Computed values

formula; space group; method; remark; minimum optical phonon frequency ω_min at the Γ point (imaginary modes negative) [cm-1]
monoclinic potassium manganese chloride; P21/m, #11; PBEsol; not the ground state; 42.18
rhombohedral nickel carbide; -; PBEsol; -; 137.9